r2SCAN+rVV10 run on TaSiAs (space group P4/nmm) finished: magnetic moment = 0.00 μB per formula unit
r2SCAN run on ZrAgS2 (space group R-3m, #166) finished: net magnetic moment = 0.00 μB per formula unit
r2SCAN run on Ti2WB6 (space group P6/mmm) finished: magnetic moment per formula unit = 0.00 μB
LDA run on RuIr (space group Pm-3m) finished: magnetic moment = 0.00 μB per formula unit
PBEsol run on hexagonal FeGe (space group P6/mmm, #191) (remark: other calculations of this phase find no net moment) finished: net moment per formula unit = 1.29 μB
r2SCAN run on CuGdO2 (space group R-3m, #166) finished: total magnetic moment = 0.00 μB/formula unit
r2SCAN run on beta-SnB4O7 finished: magnetic moment = 0.00 μB per formula unit
optB86b-vdW run on Au2IBr (space group R3, #146) finished: magnetic moment per formula unit = 0.00 μB
r2SCAN run on Be16UC9 (space group P6_3/mmc, #194) (remark: the magnetic order is undecided) finished: total magnetic moment = 1.67 μB per formula unit
r2SCAN run on Zr2Ge (space group I4/mmm, #139) finished: magnetic moment = 0.00 μB per formula unit
r2SCAN+rVV10 run on Zn2(SeO3)Cl2 (space group P21/c) finished: magnetic moment = 0.00 μB per formula unit
r2SCAN run on TiUB4 (space group P6/mmm, #191) (remark: the magnetic order is undecided) finished: net magnetic moment = 1.09 μB/formula unit
r2SCAN+rVV10 run on BaCr2Te2 (space group I4/mmm) finished: total magnetic moment = 0.00 μB/formula unit
r2SCAN+U run on CoBa2O3 (space group C2/c, #15) finished: net magnetic moment = 0.00 μB per formula unit
PBEsol run on InCd (space group I4_1md, #109) finished: total magnetic moment = 0.00 μB per formula unit
GAM run on FeVSc2O6 (space group P2_1/c, #14) (remark: another spin order may be lower) finished: total magnetization per formula unit = 6.16 μB
HSE06 run on LiNaS (space group P4/nmm, #129) finished: total magnetic moment = 0.00 μB/formula unit
r2SCAN+rVV10 run on SnDyPBr (space group R3m, #160) (remark: another spin order may be lower) finished: magnetic moment per formula unit = 4.22 μB
r2SCAN run on Li2ThPt2 (space group R-3m) finished: net moment = 0.00 μB/formula unit
PBEsol run on Rh48W15Y (space group Fmm2, #42) finished: magnetic moment = 0.00 μB/formula unit
r2SCANh run on CuAlSeS (space group I212121) finished: magnetic moment = 0.00 μB per formula unit
PBEsol run on ThAsSe (space group P4/nmm, #129) finished: magnetic moment = 0.00 μB per formula unit
r2SCAN run on LuCl3 (space group C2/m, #12) finished: magnetic moment per formula unit = 0.00 μB
LDA run on TiBr2 (space group Fm-3m) (remark: another spin order may be lower) finished: magnetic moment = 2.00 μB/formula unit